{"compound": "ordered Hf0.75Zr0.25C", "space_group": "No. 221", "system": "(100) facet", "method": "RPBE", "remark": "on the HfC side of (100), N next to Hf, H to C", "energy of NH3's fragments side by side in RPBE [eV]": -0.05}